Q: What does r²SCAN give for orthorhombic Ni4Nb (Imma)?
A: The D_calc is 9.24 g/cc, the decomposition energy (negative if stable) is 58 meV/atom, the E_coh per atom is 5.18 eV/atom and the total density of states (TDOS) at E_F is 0.39 per eV per atom.